{"formula": "FeNiMgO₄", "sg": "Imma", "xc": "r2SCAN+U", "magnetic moment [μB per formula unit]": 2.00}
{"formula": "ZrTi2Au", "sg": "Ama2", "xc": "r2SCAN meta-GGA", "magnetic moment [μB per formula unit]": 0.00}
{"formula": "AgCu₅Ba₄", "sg": "Amm2", "xc": "GGA-PBEsol", "magnetic moment [μB per formula unit]": 0.00}
{"formula": "SnHf₃N", "sg": "Cmcm", "xc": "r2SCAN meta-GGA", "magnetic moment [μB per formula unit]": 0.00}
{"formula": "PdCo₂S₄", "sg": "Imma", "xc": "GGA-PBEsol", "magnetic moment [μB per formula unit]": 0.00}
{"formula": "Cu₂Ce₂LiSi₃", "sg": "Cmcm", "xc": "r2SCAN meta-GGA", "magnetic moment [μB per formula unit]": 0.00}
{"formula": "Rh₃Mn₂Sb", "sg": "P3̄m1", "xc": "r2SCAN meta-GGA", "magnetic moment [μB per formula unit]": 10.00}
{"formula": "Nb₄Ta₁₉CrS₁₆", "sg": "Pm", "xc": "r2SCAN+rVV10", "magnetic moment [μB per formula unit]": 0.00}
{"formula": "Fe2PtPdNi4", "sg": "Pmm2", "xc": "LAK", "remark": "another spin order may be lower", "magnetic moment [μB per formula unit]": 10.51}
{"formula": "MnAgF₃", "sg": "R3̄", "xc": "r2SCAN+U", "remark": "the magnetic order is undecided", "magnetic moment [μB per formula unit]": 5.0}
{"formula": "Cu₃NiRuCo₂", "sg": "Amm2", "xc": "r2SCAN meta-GGA", "remark": "another spin order may be lower", "magnetic moment [μB per formula unit]": 5.92}
{"formula": "AuCu3-type uranium trialuminide", "xc": "GGA-PBEsol", "magnetic moment [μB per formula unit]": 0.00}
{"formula": "Mn₅CuO₈", "sg": "I4̄m2", "xc": "PBE+U", "magnetic moment [μB per formula unit]": 20.01}
{"formula": "Ba₃Si₂B₆O₁₆", "sg": "P1̄", "xc": "r2SCAN meta-GGA", "magnetic moment [μB per formula unit]": 0.00}
{"formula": "Pd₂Ta₃S₆", "sg": "P6₃/mmc", "xc": "r2SCAN meta-GGA", "magnetic moment [μB per formula unit]": 0.00}
{"formula": "GaFe₄CoO₈", "sg": "P2/m", "xc": "r2SCAN+U", "magnetic moment [μB per formula unit]": 16.00}
{"formula": "Co₃MnSc₂", "sg": "R3̄m", "xc": "revTPSS", "magnetic moment [μB per formula unit]": 3.5}
{"formula": "NiCo₈MoTa₂", "sg": "P3m1", "xc": "SOGGA", "remark": "another spin order may be lower", "magnetic moment [μB per formula unit]": 5.93}
{"formula": "ZnGa10O16", "sg": "R3m", "xc": "r2SCAN meta-GGA", "magnetic moment [μB per formula unit]": 0.00}
{"formula": "Cu₄SrBaB₄O₁₂", "sg": "I422", "xc": "GGA-PBEsol", "remark": "not the ground state", "magnetic moment [μB per formula unit]": 0.00}
{"formula": "dittmarite-type KMgPO₄·H₂O", "xc": "r2SCAN meta-GGA", "magnetic moment [μB per formula unit]": 0.00}
{"formula": "scandium borate", "sg": "C2/c", "xc": "r2SCAN meta-GGA", "magnetic moment [μB per formula unit]": 0.00}
{"formula": "NH4AgAl2(NH3)F8", "sg": "P1", "xc": "r2SCAN meta-GGA", "magnetic moment [μB per formula unit]": 0.00}
{"formula": "scandium vanadate", "sg": "P1̄", "xc": "r2SCAN+rVV10", "magnetic moment [μB per formula unit]": 0.00}
{"formula": "CrKSe₃", "sg": "Cmcm", "xc": "r2SCAN+rVV10", "magnetic moment [μB per formula unit]": 0.00}
{"formula": "CuRuAlCo", "sg": "I4/mmm", "xc": "DFT-LDA", "remark": "another spin order may be lower", "magnetic moment [μB per formula unit]": 1.41}
{"formula": "Tl₂SeBr₄Cl₂", "sg": "I4/mmm", "xc": "HSEsol", "magnetic moment [μB per formula unit]": 0.00}
{"formula": "PdFeNb₆", "sg": "I4/mmm", "xc": "r2SCAN meta-GGA", "magnetic moment [μB per formula unit]": 0.00}
{"formula": "lead bromide", "sg": "Fm3̄m", "xc": "r2SCAN+rVV10", "magnetic moment [μB per formula unit]": 0.00}
{"formula": "HfTi5Pt6", "sg": "Cmmm", "xc": "r2SCAN meta-GGA", "magnetic moment [μB per formula unit]": 0.17}
{"formula": "RbB₂F₇", "sg": "P1", "xc": "r2SCAN+rVV10", "magnetic moment [μB per formula unit]": 0.00}
{"formula": "Chevrel phase LiMo6Se8", "sg": "R-3", "xc": "r2SCAN meta-GGA", "remark": "the magnetic order is undecided", "magnetic moment [μB per formula unit]": 0.53}